1. ordered Ba₀.₈Ca₀.₂Te (R-3m): r2SCAN+rVV10 upper limit of the phonon spectrum 194 cm⁻¹, frequency of the uppermost LO branch as q → 0 194 cm⁻¹, first moment of the normalized phonon density of states 89 cm⁻¹, TD derived from the average phonon frequency 171 K, width of the widest forbidden frequency range between phonon bands 0 cm⁻¹, zero-point energy 16.6 meV/atom
2. Ca₂Ga₂Ge (C2/m): r²SCAN formation energy from the elements -0.54 eV per atom